Zr5Al3N (No. 193) by DFT-r2SCAN -> density ρ 5.53 g/cm^3, energy relative to the most stable decomposition products 52 meV/atom, cohesive energy per atom 5.69 eV atom⁻¹, D(E_F) 0.62 per eV per atom
Eu2IrGa3 (No. 194) by DFT-r2SCAN -> average Eu Bader charge 1.20 e, average Ir Bader charge -1.52 e, average Ga Bader charge -0.29 e
HfTiSnC (No. 186) by DFT-r2SCAN -> nearest-neighbour Ti–C distance 2.17 angstrom, nearest-neighbour Hf–C distance 2.25 angstrom, nearest-neighbour Ti–Sn distance 2.95 angstrom
double perovskite Ca2FeSbO6 by r2SCAN+U -> C46 3.0 GPa